DFT results

formula, symmetry, functional, result
SiSe2, "Ibam, orthorhombic", r2SCAN+D3(BJ), unit-cell volume (Z = 4) 334.6 Å³
La4GeTe3, "Cmmm, orthorhombic", r2SCAN+rVV10, unit-cell volume 530.6 Å³; number of atoms in the cell 16